Computed values

formula, space group, functional, unit-cell volume [Å³], number of atoms in the cell
antiperovskite Sr3NSb, -, WC, 135.9, 5
Hf4Zr2C5N, Pm, PBEsol, 147.0, 12